Computed values

* K4AgCuSiF12 (space group I41md, tetragonal): HSE06 hybrid DFT HSE06 mean altermagnetic band splitting 0.161 eV
* Cu3ScO6 (space group Cmmm, orthorhombic): a test of r²SCAN+U's magnetic order (no splitting calculated) (remark: not an altermagnet) HSE06 mean altermagnetic band splitting 0.000 eV